DFT results

Crystal	Symmetry	Case	Functional	Remark	Result
C7H7ClCuNO2	P21/c	-	r²SCAN+rVV10	-	N 2p PDOS per atom integrated over occupied states 3.3; centre of gravity of the occupied N 2p states with respect to the top of the valence band -5.91 eV; H 1s PDOS per atom integrated over occupied states 0.6; centre of gravity of the occupied H 1s states with respect to the top of the valence band -6.84 eV; Cu 3d PDOS per atom integrated over occupied states 9.8; centre of gravity of the occupied Cu 3d states with respect to the top of the valence band -0.90 eV
K3PaU2Te6	C2/m	-	r²SCAN+rVV10	-	E_form -1.2 eV/atom
dimagnesium silicide	Fm-3m	neutral missing silicon atom (VSi), Si-rich	r²SCAN	-	formation enthalpy 2.6 eV
La3CuGeSe7	P63	at 600 K	r²SCAN+rVV10	-	phononic part of the thermal conductivity for heat flow along the crystallographic a axis 0.91 W/(m K); lattice thermal conductivity along the b axis 0.91 W/(m K); phonon thermal conductivity parallel to c 1.1 W/(m K)
LiTlHg2I6	R-3	-	r²SCAN+rVV10	-	mean atomic volume 40 A^3/atom
Na5BrI4	I4/mmm	-	r²SCAN	-	static relative permittivity 8
stannite CuZn2InS4	-	-	an optimally tuned hybrid (PBE-based, with a spin-orbit correction)	-	calculated E_g^dir − E_g (optimally tuned hybrid) 0.00 eV
TiTa8	I4/mmm	-	r²SCAN	-	bulk modulus B 187 GPa
TiOTe	P213	-	r²SCAN+U	-	total magnetic moment per atom 0.0 μ_B/atom
barium tin oxide	P21/c	-	r²SCAN	-	hole effective mass at 4° from [10−1] 3.0 m0; effective hole mass parallel to b 5.7 m0; hole effective mass at 2° from [101] 8.2 m0
LaRuAl11	C2/m	-	r²SCAN	-	g(E_F) 0.38 per eV per atom
InGa3P2As2	Cm	-	LAK	-	calculated bandgap 1.5 eV
hafnium orthosilicate	I41/amd	fluorine–vacancy defect pair (FO–VHf)	r²SCAN	F_O–v_Hf(-5) has rearranged away from the named sites; the host may rearrange around F_O–v_Hf(-5); F_O–v_Hf(-5) may not be converged; the host may rearrange around F_O(-1); v_Hf(-4) may not be converged	pairing energy ((F_O-V_Hf)⁻⁵ formed from F_O⁻¹ + V_Hf⁻⁴, energy released on pairing) -0.41 eV
La2PdPtSn4	Pm	-	r²SCAN	-	CIELAB lightness L* 76; a* value 0.00; CIE b* 2; C* 2
SrGa4O7	P63/m	-	r²SCANh	-	calculated bandgap 4.7 eV
neptunium(VI) oxide	I4/mcm	-	r²SCAN	-	conduction-band effective mass 2.00 m0
CsNpVCl6	P312	-	r²SCAN+U	-	magnetization 0.26 T
Ca2Pd3Ge	R-3m	inner-shell 3d electrons of Pd atoms, reference: palladium, in space group 225	r²SCAN	-	binding energy below the Fermi energy 336.55 eV; core-electron binding energy shift (ΔCEBE) 1.47 eV; initial-state contribution to the binding energy shift 0.76 eV; core-level shift due to final-state effects 0.71 eV
CrTeSe	P3m1	-	r²SCAN+rVV10	-	total magnetic moment per atom 0.8 μ_B/atom
Y2Pt5Cu5	Pmmm	-	r²SCAN	-	calculated band gap including spin-orbit coupling 0.00 eV
FeNiAl2	P4/mmm	double counting: fixed, kelvin: 600	PBEsol+DMFT at 600 K with a fixed double counting	-	relative DMFT spectral weight of the magnetic ions at the poorer gap edge (taken as 0 for no gap or a gap set by a wide band) 0.00 %
four-layer hexagonal barium ruthenium trioxide	-	inner-shell 3d electrons of Ba atoms, reference: barium, in space group 229	r²SCAN	-	binding energy below the Fermi energy 779.46 eV; core-electron binding energy shift (ΔCEBE) -1.04 eV; initial-state contribution to the binding energy shift -2.44 eV; core-level shift due to final-state effects 1.40 eV
Pt3Se4TeS	Cm	-	r²SCAN+rVV10	-	wavenumber of the lowest-lying optical phonon at the Brillouin zone centre (negative if imaginary) 85.02 1/cm
CsPbPO4	Pnma	-	r²SCAN shifted to the HSE06 gap	-	direct absorption edge (α = 1 μm⁻¹) 5.37 eV; calculated E_onset − E_g 0.07 eV; direct absorption edge (α = 10 μm⁻¹) 5.72 eV; direct-transition absorption coefficient α(589 nm) 0.00 per μm; limiting efficiency of a 0.5-micrometre-thick solar cell based on the direct absorption spectrum 0.0 %
ThCoSb	F-43m	-	r²SCAN	-	VB1–VB2 splitting 0.00 eV
Ta4MnCo	I422	-	r²SCAN	-	magnetic ordering temperature in the mean-field approximation 508 K; Curie-Weiss temperature θ_CW 492 K; energy width of the spin-wave spectrum 418 meV
TiW (110) [bcc (110)]/InSb (110)	-	-	r²SCAN+rVV10	-	shortest interatomic distance across the interface 2.74 Å; interface dipole barrier 0.63 eV
Ca3Au2Zn	Pnma	-	r²SCAN	-	Au–Zn nearest-neighbor distance 2.59 Å; Ca–Zn nearest-neighbor distance 3.04 Å
HfAu2Zn	Fm-3m	-	r²SCAN	-	unscreened Drude plasma frequency ħω_p 6.15 eV; energy of the lowest plasmon mode 12.53 eV; −Re(ε)/Im(ε) at a wavelength of 633 nm 0.15; solar absorptance at zero transmittance 39 %; T_lum (film thickness 10 nm) 32 %; absorptive part ε_2 of the interband dielectric function averaged from 800 to 2500 nm 27
Sr3Ni2O6	R-3c	-	r²SCAN+U	-	O magnetic moment 0.05 Bohr magnetons
InGaB2P4	C2	Amm2 order	HSE	-	calculated bandgap 0.8 eV
Sn2PtWS3Se5	Pm	-	rev-vdW-DF2	doubtful: it includes the strain energy of another functional's geometry	mixing energy relative to Sn2Pt2S3Se5 and Sn2W2S3Se5 in the Pm structure 43.34 meV per atom